formula; space group; method; formation enthalpy [eV atom⁻¹]
KCu2H3P2O8F2; C2/m; DFT-r2SCAN; -1.83
Sr₄Fe₃MoO₁₂; P4/mmm, tetragonal; r2SCAN+U; -2.45
SrY₄Zn₅; P4/mmm, tetragonal; DFT-r2SCAN; -0.34
C4H12F3FeN2O4S; P-1; r2SCAN+rVV10; -0.88